Computed values

crystal  space group  theory  result
Zn-Ga compound Zn₃Ga₇  C2/m  r²SCAN  interband ε2 (0.5 eV) 180; interband ε2 (0.75 eV) 101; interband ε2 (1 eV) 87; interband ε2 (1.25 eV) 63; interband ε2 (1.5 eV) 39; interband ε2 (2 eV) 16
Co3ZnIn2  P4/mmm  r²SCAN  interband ε2 (0.5 eV) 50; interband ε2 (0.75 eV) 21; interband ε2 (1 eV) 22; interband ε2 (1.25 eV) 29; interband ε2 (1.5 eV) 27; interband ε2 (2 eV) 19
Ca2MgPt3Si4  P-4m2  r²SCAN  interband ε2 (0.5 eV) 55; interband ε2 (0.75 eV) 37; interband ε2 (1 eV) 26; interband ε2 (1.25 eV) 19; interband ε2 (1.5 eV) 18; interband ε2 (2 eV) 10
Pd-In-Ga compound Pd₆InGa  P4/mmm  r²SCAN  interband ε2 (0.5 eV) 43; interband ε2 (0.75 eV) 27; interband ε2 (1 eV) 24; interband ε2 (1.25 eV) 24; interband ε2 (1.5 eV) 28; interband ε2 (2 eV) 32
Pd₄Si (palladium silicide)  Cmmm  r²SCAN  interband ε2 (0.5 eV) 74; interband ε2 (0.75 eV) 25; interband ε2 (1 eV) 22; interband ε2 (1.25 eV) 23; interband ε2 (1.5 eV) 21; interband ε2 (2 eV) 15
Sr-Zn compound Sr₃Zn₄  Cmcm  r²SCAN  interband ε2 (0.5 eV) 73; interband ε2 (0.75 eV) 48; interband ε2 (1 eV) 31; interband ε2 (1.25 eV) 23; interband ε2 (1.5 eV) 22; interband ε2 (2 eV) 12
Ca-Ir-Ga-Sn compound Ca₂Ir₂GaSn₃  Cm  r²SCAN  interband ε2 (3 eV) 12; interband ε2 (5 eV) 7.7
CoRh₄Zn₂Ge (cobalt rhodium zinc germanide)  P4/mmm  r²SCAN  interband ε2 (3 eV) 15; interband ε2 (5 eV) 6.6
ScNiPb  P-62m  r²SCAN  interband ε2 (3 eV) 20; interband ε2 (5 eV) 8.5
SrIn5  P6/mmm  r²SCAN  interband ε2 (3 eV) 7.0; interband ε2 (5 eV) 3.2
Pt-Cu compound Pt₅Cu₇  C222  r²SCAN  interband ε2 (3 eV) 11; interband ε2 (5 eV) 5.2
Sr-Al-Sn compound Sr₂Al₃Sn  R3̄m  r²SCAN  interband ε2 (0.5 eV) 48; interband ε2 (0.75 eV) 45; interband ε2 (1 eV) 40; interband ε2 (1.25 eV) 39; interband ε2 (1.5 eV) 32; interband ε2 (2 eV) 17
Ca-Pd-Pt compound Ca₂PdPt  Fm3̄m  r²SCAN  interband ε2 (0.5 eV) 33; interband ε2 (0.75 eV) 48; interband ε2 (1 eV) 74; interband ε2 (1.25 eV) 52; interband ε2 (1.5 eV) 27; interband ε2 (2 eV) 11
Mg-Pt-Ga compound Mg₂PtGa₆  C2/m  r²SCAN  interband ε2 (0.5 eV) 87; interband ε2 (0.75 eV) 65; interband ε2 (1 eV) 43; interband ε2 (1.25 eV) 46; interband ε2 (1.5 eV) 45; interband ε2 (2 eV) 31
Ba₂CuGe₂Si  Fmmm  r²SCAN  interband ε2 (0.5 eV) 17; interband ε2 (0.75 eV) 24; interband ε2 (1 eV) 15; interband ε2 (1.25 eV) 12; interband ε2 (1.5 eV) 16; interband ε2 (2 eV) 14
Mg-Ag compound Mg₃Ag₄  I4/mmm  r²SCAN  interband ε2 (3 eV) 3.0; interband ε2 (5 eV) 2.6
Ta-Mo compound Ta₃Mo₁₃  Amm2  r²SCAN  interband ε2 (0.5 eV) 50; interband ε2 (0.75 eV) 29; interband ε2 (1 eV) 26; interband ε2 (1.25 eV) 32; interband ε2 (1.5 eV) 34; interband ε2 (2 eV) 29
Y4Pd3Ga  Pmm2  r²SCAN  interband ε2 (0.5 eV) 64; interband ε2 (0.75 eV) 50; interband ε2 (1 eV) 38; interband ε2 (1.25 eV) 28; interband ε2 (1.5 eV) 23; interband ε2 (2 eV) 14
Zr-Rh-Au compound Zr₆Rh₅Au  Immm  r²SCAN  interband ε2 (3 eV) 11; interband ε2 (5 eV) 11
Ni₂PdSe₆ (nickel palladium selenide)  C2/m  r2SCAN+rVV10  interband ε2 (3 eV) 8.6; interband ε2 (5 eV) 3.7
Mn-Fe compound Mn₂Fe₇  P3̄m1  r²SCAN  interband ε2 (3 eV) 14; interband ε2 (5 eV) 6.5
Pt-Hg compound PtHg₂  P4/mmm  r²SCAN  interband ε2 (0.5 eV) 12; interband ε2 (0.75 eV) 18; interband ε2 (1 eV) 9.0; interband ε2 (1.25 eV) 5.3; interband ε2 (1.5 eV) 8.3; interband ε2 (2 eV) 9.4
Ti-Nb-Ir compound TiNb₄Ir₅  P4/mmm  r²SCAN  interband ε2 (0.5 eV) 71; interband ε2 (0.75 eV) 37; interband ε2 (1 eV) 21; interband ε2 (1.25 eV) 11; interband ε2 (1.5 eV) 13; interband ε2 (2 eV) 27
Y-Pt-Ga-Al compound YPt₄Ga₂Al  R3̄m  r²SCAN  interband ε2 (3 eV) 7.0; interband ε2 (5 eV) 7.5
Y-Ru-Zn compound YRuZn₂  P2₁/m  r²SCAN  interband ε2 (3 eV) 13; interband ε2 (5 eV) 6.3
La-Al compound La₃Al₂  Immm  r²SCAN  interband ε2 (3 eV) 11; interband ε2 (5 eV) 6.8
zinc monoarsenide  Imm2  r²SCAN  interband ε2 (0.5 eV) 9.6; interband ε2 (0.75 eV) 10; interband ε2 (1 eV) 6.9; interband ε2 (1.25 eV) 5.0; interband ε2 (1.5 eV) 4.8; interband ε2 (2 eV) 3.9
Sc5Mg2Ag2Zn  P4/mbm  r²SCAN  interband ε2 (0.5 eV) 72; interband ε2 (0.75 eV) 43; interband ε2 (1 eV) 40; interband ε2 (1.25 eV) 28; interband ε2 (1.5 eV) 21; interband ε2 (2 eV) 16
Hf-Pd-Pt compound HfPdPt₂  P4/mmm  r²SCAN  interband ε2 (0.5 eV) 0.10; interband ε2 (0.75 eV) 1.6; interband ε2 (1 eV) 3.6; interband ε2 (1.25 eV) 11; interband ε2 (1.5 eV) 18; interband ε2 (2 eV) 40
Sr3Ni6As2P4  Immm  r²SCAN  interband ε2 (0.5 eV) 61; interband ε2 (0.75 eV) 37; interband ε2 (1 eV) 21; interband ε2 (1.25 eV) 12; interband ε2 (1.5 eV) 9.2; interband ε2 (2 eV) 5.6
Pd6S  P-31c  r²SCAN  interband ε2 (3 eV) 12; interband ε2 (5 eV) 4.8
Au-Ga-Al compound Au₂Ga₂Al  P6₃/mmc  r²SCAN  interband ε2 (3 eV) 17; interband ε2 (5 eV) 4.6